Compound & Space group & Functional & Remark & Result \\
\hline
InGa3Al2As6 & P3m1 & DFT-r2SCAN & - & unit-cell volume 284.5 Å³; number of atoms in the cell 12; volume per atom 23.71 Å³ \\
ordered Zn0.5Hg0.5Se0.75Te0.25 & Pm & DFT-PBEsol & - & unit-cell volume (8 atoms) 215.3 Å³; volume per atom 26.92 Å³ \\
zinc-blende ZnO & - & optB88-vdW & - & unit-cell volume (Z = 4) 97.41 Å³ \\
Cs2LiBiO4 & I-4 & DFT-r2SCAN & - & unit-cell volume 326.2 Å³; number of formula units Z 2 \\
Sc3YGa2N6 & Cm & DFT-PBEsol & - & unit-cell volume (Z = 2) 321.5 Å³ \\
alpha-V2O5 & Pmmn & rVV10 & - & unit-cell volume (Z = 2) 180.5 Å³; volume per atom 12.90 Å³ \\
AuBiF4 & Cmmm & r2SCAN+D3(BJ) & - & unit-cell volume (Z = 2) 223.8 Å³ \\
Al38VN39 & P31m & DFT-r2SCAN & - & unit-cell volume (Z = 1) 816.7 Å³ \\
otavite (CdCO3) & - & rVV10 & - & unit-cell volume (hexagonal axes, 30 atoms) 355.8 Å³ \\
RbBiSeTe & R3m & DFT-PBEsol & - & unit-cell volume (hexagonal axes, Z = 3) 412.8 Å³ \\
HfTaO3N & P21/c & DFT-HSE06 & - & unit-cell volume (24 atoms) 265.2 Å³ \\
GaNbO4 & Pnc2 & PET-MAD-S 1.6 (machine-learned potential) & - & unit-cell volume 127.7 Å³; number of formula units Z 2; volume per atom 10.64 Å³ \\
WRuCu & I4mm & AM05 & - & unit-cell volume 80.34 Å³; number of atoms in the cell 6 \\
Ca2Zn2Al & C2/m & DFT-r2SCAN & - & unit-cell volume (20 atoms) 467.6 Å³ \\
ordered HfTa0.5Nb0.5C2 & C2/m & MACE-MPA-0 (machine-learned potential) & - & unit-cell volume 189.2 Å³; number of atoms in the cell 16 \\
InAl4Sb5 & Imm2 & DFT-PBEsol & - & unit-cell volume 603.2 Å³; number of formula units Z 2; volume per atom 30.16 Å³ \\
In2Te2Se & Cc & r2SCAN+rVV10 & - & unit-cell volume 678.8 Å³; number of atoms in the cell 20; volume per atom 33.94 Å³ \\
CaHgO2 & P63/mmc & DFT-HSE06 & - & unit-cell volume 139.7 Å³; number of atoms in the cell 8 \\
CaMg3H4P4 & P2 & DFT-PBEsol & - & unit-cell volume 205.5 Å³; number of atoms in the cell 12; volume per atom 17.12 Å³ \\
Li2PbUBr8 & P-1 & r2SCAN+U & - & unit-cell volume 401.6 Å³; number of formula units Z 1 \\
AuInSe2 & C2 & WC & - & unit-cell volume (Z = 2) 205.5 Å³ \\
ordered Al0.75Ga0.25P & P-43m & PBEsol+D3 & - & unit-cell volume 162.1 Å³; number of atoms in the cell 8 \\
Mn2AlN4 & Fd-3m & DFT-r2SCAN & - & unit-cell volume 537.0 Å³; number of atoms in the cell 56; volume per atom 9.590 Å³ \\
Na2Ba4O & C222 & r2SCAN+rVV10 & - & unit-cell volume 695.5 Å³; number of atoms in the cell 14 \\
PbIrPAs & P3m1 & PET-OMat-S (machine-learned potential) & - & unit-cell volume (4 atoms) 98.89 Å³ \\
reedmergnerite (NaSi3BO8) & - & optB88-vdW & - & unit-cell volume 296.9 Å³; number of atoms in the cell 26; volume per atom 11.42 Å³ \\
Mn6Ga2CN & P4/mmm & PET-OMat-S (machine-learned potential) & - & unit-cell volume (10 atoms) 108.7 Å³ \\
IrNi3Si4 & Pm & GFN1-xTB (tight binding) & doubtful: it relaxed to a cell whose proportions differ from the given one's by over 8% & unit-cell volume 113.8 Å³; number of atoms in the cell 8 \\
RbY2AsTe2 & P-3m1 & r2SCAN+rVV10 & - & unit-cell volume (6 atoms) 191.9 Å³; volume per atom 31.99 Å³ \\
Zr3NiPt2Zn2Al & Amm2 & DFT-r2SCAN & - & unit-cell volume (Z = 2) 303.7 Å³; volume per atom 16.87 Å³ \\
TiHf2NbO8 & Cmm2 & DFT-PBEsol & - & unit-cell volume (Z = 2) 281.2 Å³ \\
Y2PtAg & Fm-3m & DFT-r2SCAN & - & unit-cell volume (16 atoms) 355.4 Å³ \\